Q: What does PBEsol+DMFT at 600 K with no U on the anions give for Fe3CrV4O16 (C2)?
A: The photon energy at which an insulator's DMFT absorption coefficient reaches 5 μm⁻¹ is 2.3 eV, the DMFT absorption coefficient at 633 nm is 2.9 per μm, the 633 nm optical reflectivity within DMFT is 20 %, the theoretical paramagnetic bandgap E_g in the dynamical mean-field theory optics calculation is 1.5 eV and the solar-weighted absorptance of the 200-nm-thick insulator film from dynamical mean-field theory is 35 %.